First-principles data

Crystal & Symmetry & Method & Result \\
\hline
CaLaMnFeO6 & Pc & r²SCAN+U & b-axis electron effective mass 1.4 mₑ; electron effective mass at 3° from c* 1.4 mₑ; effective mass of electrons at an angle of 3° to the crystallographic a axis 1.6 mₑ \\
FeVO4 & P-1 & r²SCAN+U+rVV10 & conduction-band effective mass along the [10−1] axis 3.6 mₑ; effective mass of electrons at an angle of 13° to [101] 18 mₑ; conduction-band effective mass 7° off the ac-plane normal 31 mₑ \\
Cs5K3Cl8 & R-3m & r²SCAN+rVV10 & electron effective mass in the ab plane 0.44 mₑ; electron effective mass along the c axis 0.46 mₑ \\
Cs4Bi2CdCl12 & R-3m & r²SCAN+rVV10 & electron effective mass in the ab plane 0.64 mₑ; electron effective mass along the c axis 0.56 mₑ \\
K3NaPu2O9 & P-3m1 & r2SCAN meta-GGA & electron effective mass in the ab plane 2.8 mₑ \\
CsAg(SeO4)2 & C2/m & r2SCAN meta-GGA & b-axis electron effective mass 0.89 mₑ; electron effective mass m_e* at 7° from c 47 mₑ \\
CsTiS2 & Ama2 & r²SCAN+rVV10 & conduction-band effective mass along a 0.65 mₑ; electron effective mass along the c axis 22 mₑ \\
C21H15BiO6 & R3 & r²SCAN+rVV10 & electron effective mass in the ab plane 26 mₑ; electron effective mass along the c axis 1.7 mₑ \\
CeMg2H7 & P4_12_12 & r2SCAN meta-GGA & electron effective mass in the ab plane 17 mₑ; electron effective mass along the c axis 12 mₑ \\
Sr4ScV3O12 & I4/mmm & r²SCAN+U & electron effective mass in the ab plane 0.53 mₑ; electron effective mass along the c axis 9.9 mₑ \\
LiBaScCl6 & P-31c & r²SCAN+rVV10 & electron effective mass in the ab plane 17 mₑ; electron effective mass along the c axis 15 mₑ \\
Ba2SrI6 & P-62m & r²SCAN+rVV10 & electron effective mass in the ab plane 0.55 mₑ; electron effective mass along the c axis 0.47 mₑ \\